Calculated properties

crystal & space group & case & theory & result \\
\hline
HfTiO4 & I41/a, No. 88 & conduction electrons & r²SCAN + SOC & S (900 K, doping 1e+18 cm⁻³) -849 uV/K; S (900 K, doping 1e+19 cm⁻³) -650 uV/K; S (900 K, doping 1e+20 cm⁻³) -452 uV/K; S (900 K, doping 1e+21 cm⁻³) -254 uV/K \\
AgZnGaTe3 & C2221, No. 20 & - & r²SCAN+rVV10 & E_form -0.4 eV/atom \\